Simulation summary

Calculations on Ba2Pd3Zn5 (No. 72) with DFT (r2SCAN) yield a unit-cell volume (Z = 4) of 851.2 Å³ and a volume per atom of 21.28 Å³. With DFT (r2SCAN), we obtain for Hf6AuIn (No. 200) a unit-cell volume (8 atoms) of 166.7 Å³. With AM05, we obtain for LiRh2Ge (No. 225) a unit-cell volume of 198.0 Å³ and a number of atoms in the cell of 16. With PET-OMat-S (machine-learned potential), we obtain for TiIrRhAl6 (P4mm) a unit-cell volume of 161.3 Å³ and a number of atoms in the cell of 9. Calculations on InGa2Al2N5 (No. 160) with DFT (PBEsol) yield a unit-cell volume (hexagonal axes) of 353.6 Å³, a number of formula units Z of 3 and a volume per atom of 11.79 Å³. With r²SCAN+rVV10, we obtain for CsAg3HfS4 (No. 215) a unit-cell volume of 260.9 Å³ and a number of formula units Z of 1. Calculations on TiTaCo6 (P4/mmm) with DFT (PBEsol) yield a unit-cell volume (8 atoms) of 90.66 Å³ and a volume per atom of 11.33 Å³. Calculations on Pt2NiCuAl6 (P3m1) with DFT (PBEsol) yield a unit-cell volume (10 atoms) of 150.2 Å³ and a volume per atom of 15.02 Å³. With DFT (r2SCAN), we obtain for Y2SH4 (R-3m) a unit-cell volume (hexagonal axes) of 249.9 Å³ and a number of formula units Z of 3. With SevenNet-l3i5+D3(BJ) (machine-learned potential), we obtain for AgCN (P6mm) a unit-cell volume (3 atoms) of 52.31 Å³. Calculations on Y4Bi2SbSe (P2/m) with r²SCAN+rVV10 yield a unit-cell volume (8 atoms) of 231.0 Å³. With DFT (PBE), we obtain for Hf2BO (No. 166) a unit-cell volume (hexagonal axes) of 156.6 Å³ and a number of atoms in the cell of 12. Calculations on half-Heusler HfRhSb with DFT (PBEsol) yield a unit-cell volume of 241.6 Å³, a number of atoms in the cell of 12 and a volume per atom of 20.13 Å³. With DFT (PBEsol), we obtain for MgLaPd2Ge (No. 119) a unit-cell volume (10 atoms) of 198.9 Å³. Calculations on ordered Hf0.5Zr1.5GeC (No. 156) with DFT (r2SCAN) yield a unit-cell volume of 131.0 Å³, a number of atoms in the cell of 8 and a volume per atom of 16.37 Å³. Calculations on ZnSiO3 (No. 161) with DFT (r2SCAN) yield a unit-cell volume (hexagonal axes) of 252.0 Å³ and a number of formula units Z of 6. Calculations on KLi2Sb (No. 160) with DFT-LDA yield a unit-cell volume (hexagonal axes, 12 atoms) of 339.4 Å³ and a volume per atom of 28.28 Å³. Calculations on Cu2SnSeS2 (No. 9) with hybrid DFT (HSE06) yield a unit-cell volume of 513.6 Å³ and a number of atoms in the cell of 24. Calculations on InScB2N4 (No. 121) with MACE-MPA-0 (machine-learned potential) yield a unit-cell volume of 156.7 Å³ and a number of formula units Z of 2. Calculations on V6CoNi (No. 200) with DFT (r2SCAN) yield a unit-cell volume (8 atoms) of 98.88 Å³. With DFT (r2SCAN), we obtain for MgSc2Hf (No. 123) a unit-cell volume (4 atoms) of 93.68 Å³. With DFT (r2SCAN), we obtain for Ni3RhGe4 (No. 6) a unit-cell volume (8 atoms) of 110.4 Å³. Calculations on Ta2GeSi3 (No. 5) with DFT (r2SCAN) yield a unit-cell volume of 179.7 Å³ and a number of formula units Z of 2. With DFT (r2SCAN), we obtain for ZrTcP (Pnma) a unit-cell volume (12 atoms) of 187.4 Å³. With vdW-DF3-opt2, we obtain for Cs2CdTiO4 (No. 82) a unit-cell volume of 320.5 Å³ and a number of atoms in the cell of 16. With DFT (r2SCAN), we obtain for Hg3STe2 (No. 44) a unit-cell volume (12 atoms) of 385.1 Å³ and a volume per atom of 32.09 Å³. With DFT (r2SCAN), we obtain for ordered MnTe0.75Se0.25 (No. 187) a unit-cell volume of 186.2 Å³ and a number of atoms in the cell of 8. Calculations on CuTaS3 (Cmcm) with DFT (r2SCAN) yield a unit-cell volume of 331.2 Å³, a number of formula units Z of 4 and a volume per atom of 16.56 Å³. Calculations on Cs2CuInCl6 (No. 225) with DFT (PBEsol) yield a unit-cell volume (Z = 4) of 1030 Å³ and a volume per atom of 25.76 Å³. Calculations on InGa3P4 (No. 25) with PBEsol+D3(BJ) yield a unit-cell volume of 169.3 Å³ and a number of formula units Z of 1. Calculations on RuP3 (No. 204) with DFT (r2SCAN) yield a unit-cell volume (Z = 8) of 518.1 Å³ and a volume per atom of 16.19 Å³. With optB86b-vdW, we obtain for TiPtGa (No. 194) a unit-cell volume of 91.14 Å³ and a number of formula units Z of 2.